First-principles data

With r2SCAN, we obtain for Mn3MoN4 [P-43m, No. 215] a cell volume V of 98.00 Å³ and a number of atoms in the cell of 8. With r2SCAN, we obtain for Mg3Sn2O7 [Cmc2_1, No. 36] a cell volume of 529.4 Å³ and a number of atoms in the cell of 48. Calculations on TaSiCSn [P3m1, No. 156] with PET-MAD-S 1.6 (machine-learned potential) yield a conventional cell volume (12 atoms) of 202.2 Å³. Calculations on La2LuSi2 [P4/mbm, No. 127] with r2SCAN yield a conventional cell volume of 263.4 Å³ and a number of atoms in the cell of 10. Calculations on AlTaO4 [C2/m, No. 12] with r2SCAN yield a cell volume of 282.0 Å³ and a number of atoms in the cell of 24. Calculations on hexagonal Pr2O3 with PBEsol yield a unit-cell volume of 78.15 Å³, a number of formula units Z of 1 and a volume per atom of 15.63 Å³. With SevenNet-l3i5 (machine-learned potential), we obtain for Hf2ZrTiO8 [Pmm2, No. 25] a cell volume of 133.2 Å³ and a number of atoms in the cell of 12. With WC, we obtain for TiAuCuZn [F-43m, No. 216] a unit cell volume (16 atoms) of 233.7 Å³ and a volume per atom of 14.61 Å³.